DFT results

MACE-MPA-0 (machine-learned potential) gives rhombohedral Ti₂Se₃ (titanium selenide) [R-3c, rhombohedral] (+0.5% biaxial strain in the (0001) plane) a lowest optical phonon at the zone centre (negative if imaginary) of 58.96 cm⁻¹.

LDA predicts that monoclinic BaSCl [C2/m, monoclinic] has a volume of 26.8 Å³ per atom.